Q: What does r2SCAN+rVV10 give for P42/nmc Nb4O5(100) on F-43m CdS(110) (remark: this method failed a lab check: work of separation)?
A: The work per unit area to separate the interface into two free surfaces is 1.68 J m⁻².